Calculated properties

AuCuIn (Cmcm, no. 63)
functional: PET-MAD-S 1.6 (machine-learned potential)
unit cell volume (12 atoms): 205.1 Å³

Zr2TaNb5S12 (P1, no. 1)
functional: GFN1-xTB (tight binding)
unit cell volume: 401.3 Å³
number of atoms in the cell: 20
volume per atom: 20.06 Å³

ThAu2Al2 (P4/nmm, no. 129)
functional: optB86b-vdW
unit cell volume (10 atoms): 200.7 Å³

ZrRu2Si2 (I4/mmm, no. 139)
functional: PET-OMAD-S (machine-learned potential)
unit cell volume: 152.5 Å³
number of formula units Z: 2

ordered Hg0.75Zn0.25I (P-1, no. 2)
functional: r2SCAN+D4
unit cell volume (16 atoms): 577.0 Å³

LaPdSb2 (P4/nmm, no. 129)
functional: hybrid DFT (HSE06)
unit cell volume (8 atoms): 205.4 Å³
volume per atom: 25.67 Å³

Hg2ZnTe3 (C2)
functional: DFT-PBE
unit cell volume: 382.0 Å³
number of formula units Z: 2

Ba2EuAlO5 (P21)
functional: DFT (r2SCAN)
unit cell volume: 294.1 Å³
number of formula units Z: 2

SnGe7 (Cm)
functional: GFN1-xTB (tight binding)
unit cell volume: 402.9 Å³
number of formula units Z: 2
volume per atom: 25.18 Å³

PdVSe4 (Cm, no. 8)
functional: r2SCAN+rVV10
unit cell volume (12 atoms): 256.0 Å³

TiNbMn3Al (P63mc, no. 186)
functional: DFT (r2SCAN)
unit cell volume: 175.4 Å³
number of formula units Z: 2

ordered WS1.5Se0.5 (P-3m1, no. 164)
functional: MACE-MPA-0+D3(BJ) (machine-learned potential)
unit cell volume (12 atoms): 220.8 Å³
volume per atom: 18.40 Å³

ordered Zr0.5Ti0.5O2 (I-4m2, no. 119)
functional: DFT (LDA)
unit cell volume: 148.6 Å³
number of atoms in the cell: 12

Na2PbGeS4 (I-42m, no. 121)
functional: DFT (r2SCAN)
unit cell volume: 386.7 Å³
number of formula units Z: 2

MgZrIn (P4/nmm)
functional: DFT-PBEsol
unit cell volume (Z = 2): 132.3 Å³

Hg7O6Cl2 (P-1)
functional: r2SCAN+D4
unit cell volume: 287.2 Å³
number of atoms in the cell: 15
volume per atom: 19.15 Å³

Mo3Ge2Si4 (Fmm2, no. 42)
functional: MACE-MPA-0 (machine-learned potential)
unit cell volume: 508.7 Å³
number of formula units Z: 4

In4GaN2Sb3 (R3m, no. 160)
functional: PET-OMat-S (machine-learned potential)
unit cell volume (hexagonal axes, Z = 3): 781.2 Å³

Ac3AlSe6 (Cmc21, no. 36)
functional: DFT (r2SCAN)
unit cell volume: 1290 Å³
number of atoms in the cell: 40
volume per atom: 32.25 Å³

Te2O5 (C2/c, no. 15)
functional: hybrid DFT (HSE06)
unit cell volume (Z = 4): 377.2 Å³

ordered Sc0.25In0.75N (Cm, no. 8)
functional: DFT-PBEsol
unit cell volume: 242.6 Å³
number of atoms in the cell: 16
volume per atom: 15.16 Å³

Mn4Fe3Co8Al (Pm-3m)
functional: DFT (r2SCAN)
unit cell volume (16 atoms): 183.4 Å³

Hf5CN4 (I4/mmm, no. 139)
functional: DFT-PBE
unit cell volume: 236.7 Å³
number of formula units Z: 2

Al2InGaP3Sb (Amm2, no. 38)
functional: GFN1-xTB (tight binding)
unit cell volume: 374.8 Å³
number of formula units Z: 2